First-principles data

When the Na-Au-Bi compound Na$_2$AuBi (Cmcm, orthorhombic) is calculated with r²SCAN + spin-orbit coupling (remark: The undoped crystal's own electrons and holes change the coefficient by 10 μV/K or more up to 10¹⁸ per cm³ at 300 K, up to 10¹⁹ at 600 K and up to 10²⁰ at 900 K, and the second set's often at heavier doping and lower temperature too. Those values hang on the gap, and on giving electrons and holes the same relaxation time. r2SCAN usually makes a gap too narrow. HSE06 gives these bands a gap of 0.39 eV), the electrical conductivity per relaxation time σ/τ of the undoped material at 300 K is 0.026 ×10¹⁸ per Ω m s, the electrical conductivity per relaxation time σ/τ of the undoped material at 600 K is 0.88 ×10¹⁸ per Ω m s and the electrical conductivity per relaxation time σ/τ of the undoped material at 900 K is 3.6 ×10¹⁸ per Ω m s.
We ran DFT (PBEsol) on the Ca-Zn-Ni compound Ca$_2$ZnNi$_2$ (Immm, orthorhombic) and found that its Debye temperature from elastic wave velocities is 324.1 K.
When the S 2p level in wurtzite-stannite Cu$_2$HgSiS$_4$ (reference: 2H-TaS2, in space group 194) is calculated with DFT (r2SCAN), the binding energy relative to the valence band maximum is 162.25 eV, the core-level binding energy shift is 1.44 eV, the initial-state contribution to the binding energy shift is 0.95 eV and the final-state contribution to the core-level shift is 0.49 eV.
When crystalline Al on amorphous HfSiO4 with 2 O/nm² between them is calculated with DFT (r2SCAN) (remark: a learned potential made the glass; this method failed its lab check), the effective workfunction Φ$_{eff}$ is 4.045 eV.
When Bi$_2$ZnMnO$_6$ (bismuth zinc manganese oxide) (R3, rhombohedral) is calculated with r²SCAN+U, the electron effective mass m$_n$* (density of states) is 1.4 m₀, the conduction band effective density of states N$_c$ at 300 K is 4.2e+19 cm^-3, the gap to the next-higher conduction band in the same spin channel is 0.72 eV, the effective mass of a hole (m*$_h$) is 3.0 m₀, the hole density-of-states effective mass is 4.2 m₀ and the valence band effective density of states N$_v$ at 300 K is 2.2e+20 cm^-3.
We ran hybrid DFT (HSE06) on Nb$_4$GeSn$_3$ (P$\bar{4}$3m, cubic) and found that its mean atomic volume is 29.2 Å^3/atom.
We ran hybrid DFT (HSE06) on CaLaPd$_2$As$_2$ (calcium lanthanum palladium arsenide) (P$\bar{3}$m1, trigonal) and found that its mean atomic volume is 21.8 Å^3/atom.
When the (100) surface of V5Mo2 (C2/m) (9.0 Å film) is calculated with DFT (r2SCAN), the WF is 3.83 eV.
We ran hybrid DFT (HSE06) on Os on Ta's site in amorphous Ta2O5 (mean over sites) (remark: this method missed its lab check; a learned potential made the glass) and found that its vertical charge transition level above the VBM, charge +1 to 0 is 3.26 eV, its energy separation from the vertical +1 → 0 level up to the conduction band edge is 1.62 eV, its vertical charge transition level above the VBM, charge 0 to +1 is 1.06 eV, its energy separation from the vertical 0 → +1 level up to the conduction band edge is 3.83 eV, its vertical charge transition level above the VBM, charge 0 to -1 is 3.95 eV and its energy separation from the vertical 0 → -1 level up to the conduction band edge is 0.94 eV.
We ran DFT (r2SCAN) on the V-W-Al compound V$_5$WAl$_2$ (Pbam, orthorhombic) and found that its average QTAIM charge of V is 0.28 e, its average QTAIM charge of W is -1.50 e and its average QTAIM charge of Al is 0.04 e.
We ran r²SCAN+rVV10 on ReOBr$_4$ (I4/m, tetragonal) and found that its N(E$_F$) with SOC is 0.41 per eV per atom.
When SrMn(PO$_4$)$_2$ (C2/m, monoclinic) is calculated with r²SCAN+U, the bulk modulus B$_0$ is 83 GPa.
When TlFeF$_6$ (thallium iron fluoride) (P$\bar{3}$1c, trigonal) is calculated with r²SCAN+U, the convex hull distance ΔE$_{hull}$ is 29 meV atom⁻¹, the mass per unit volume is 5.66 g/cm^3 and the ΔH$_f$ (incl. SOC) is -2.283 eV/atom.
We ran r²SCAN+rVV10 on K$_3$CdCl$_5$ (potassium cadmium chloride) (I4/mcm, tetragonal) and found that its formation energy is -1.97 eV/atom.
When a random alloy of MgTa1.786Bi0.214O6 (P42/mnm) is calculated with hybrid DFT (HSE06), the theoretical electronic band gap is 3.12 eV.
When the VW$_2$GeSi$_5$(0 1 0) surface (Fmm2, orthorhombic) (20.4 Å film) is calculated with DFT (PBEsol), the electronic density of states near the Fermi level (within about 0.2 eV) is 0.462 states/eV per atom.
We ran DFT (r2SCAN) on the Ta-Nb-W compound Ta$_4$Nb$_5$W$_2$ (P$\bar{1}$, triclinic) and found that its number of 5d electrons per tantalum atom in filled states is 4.0, its centre of gravity of the occupied Ta 5d states with respect to the Fermi energy is -1.82 eV, its number of 4d electrons per niobium atom in filled states is 4.3, its centre of gravity of the occupied Nb 4d states with respect to the Fermi energy is -1.74 eV, its number of 5d electrons per tungsten atom in filled states is 4.9 and its centre of gravity of the occupied W 5d states with respect to the Fermi energy is -2.04 eV.
We ran DFT (r2SCAN) on TiFeGe2 (Pbam) (remark: metallic, and in good metals electrons carry most of the heat) and found that its Pugh ratio (K/G) is 1.70, its longitudinal elastic wave velocity (v$_l$) is 5.77 km/s, its transverse sound velocity is 3.31 km/s, its average speed of sound is 3.68 km/s, its Debye temperature θ$_D$ is 450 K and its minimum lattice thermal conductivity is 1.2 W/m·K.
When Al$_3$O$_4$F (Cc, monoclinic) is calculated with DFT (r2SCAN), the theoretical electronic band gap is 6.36 eV.
When Ba$_2$P$_2$TeO$_9$ (P$\bar{1}$, triclinic) (at 600 K) is calculated with DFT (r2SCAN), the frequency at 50% cumulative lattice thermal conductivity for 100 nm grains is 39 cm⁻¹ and the frequency at 90% cumulative lattice thermal conductivity for 100 nm grains is 234 cm⁻¹.
When Cs$_4$AmO$_5$ (cesium americium oxide) (I4, tetragonal) is calculated with DFT (r2SCAN), the convex hull distance ΔE$_{hull}$ is 30 meV atom⁻¹, the cohesive energy is 3.78 eV/atom, the mass per unit volume is 5.96 g/cm^3 and the ΔH$_f$ (incl. SOC) is -1.941 eV/atom.
When Pb2Zn2STe3 (Pm) is calculated with PET-OMat-S (machine-learned potential), the isotropic shear modulus μ (Hill approximation) is 15.53 GPa, the Young's modulus (Voigt–Reuss–Hill average) is 40.08 GPa, the ν (Hill average) is 0.290, the polycrystalline longitudinal sound velocity is 2.861 km/s, the polycrystalline shear wave velocity is 1.554 km/s and the Debye temperature from elastic wave velocities is 164.3 K.
When CoNiCuSi (cobalt nickel copper silicide) (F$\bar{4}$3m, cubic) is calculated with DFT (r2SCAN), the magnetic moment per atom is 0.00 μB per atom.
When TiVMoSe$_4$ (titanium vanadium molybdenum selenide) (Cm, monoclinic) is calculated with hybrid DFT (HSE06), the theoretical electronic band gap is 0.32 eV.